MgIn$_{2}$ (Cmmm, no. 65)
functional: r2SCAN+D3(BJ)
unit-cell volume (Z = 4): 278.6 Å³
volume per atom: 23.21 Å³

La$_{4}$CoGa (C2/c, no. 15)
functional: r2SCAN+rVV10
unit-cell volume (24 atoms): 677.3 Å³
volume per atom: 28.22 Å³

Yb$_{2}$NCl$_{3}$ (P$\bar{1}$, no. 2)
functional: DFT (r2SCAN)
unit-cell volume: 273.5 Å³
number of atoms in the cell: 12

RbNb$_{3}$Mo$_{2}$O$_{14}$ (P$\bar{3}$m1, no. 164)
functional: hybrid DFT (HSE06)
unit-cell volume: 367.6 Å³
number of atoms in the cell: 20
volume per atom: 18.38 Å³

In$_{3}$Al$_{3}$P$_{4}$As$_{2}$ (Cm, no. 8)
functional: PET-OMAD-S (machine-learned potential)
unit-cell volume (Z = 2): 568.0 Å³

Al2PSb (I-42d)
functional: DFT (r2SCAN)
unit-cell volume: 393.0 Å³
number of formula units Z: 4
volume per atom: 24.56 Å³

Na7U5Si4O24 (P-1)
functional: r2SCAN+U
unit-cell volume: 556.4 Å³
number of atoms in the cell: 40

Ti$_{6}$PdAu (Pm$\bar{3}$, no. 200)
functional: DFT-PBEsol
unit-cell volume (Z = 1): 126.4 Å³
volume per atom: 15.80 Å³

ZnFeF$_{5}$ (C2/c, no. 15)
functional: r2SCAN+U+rVV10
unit-cell volume: 343.0 Å³
number of atoms in the cell: 28
volume per atom: 12.25 Å³

In$_{2}$Ga$_{3}$P$_{4}$As (R3m, no. 160)
functional: DFT (LDA)
unit-cell volume (hexagonal axes): 667.4 Å³
number of atoms in the cell: 30

CaPbV$_{2}$O$_{8}$ (I$\bar{4}$m2, no. 119)
functional: DFT (r2SCAN)
unit-cell volume (24 atoms): 313.4 Å³
volume per atom: 13.06 Å³

Ti$_{12}$FeCo$_{3}$ (C2/m, no. 12)
functional: EAM (force field)
unit-cell volume: 512.0 Å³
number of formula units Z: 2